Computed values

1. La6MgCu (I4/mmm, No. 139): r2SCAN energy above the convex hull 59 meV per atom, cohesion energy 3.67 eV/atom, total density of states (TDOS) at EF 1.01 per eV per atom, γ_bare 19.04 mJ/(mol K²), density 5.77 g/cm^3
2. PdBiSb (P213): r2SCAN energy above the convex hull 25 meV per atom, cohesion energy 3.24 eV/atom, total density of states (TDOS) at EF 0.35 per eV per atom, γ_bare 2.46 mJ/(mol K²), density 9.86 g/cm^3, ΔEf with SOC -0.236 eV/atom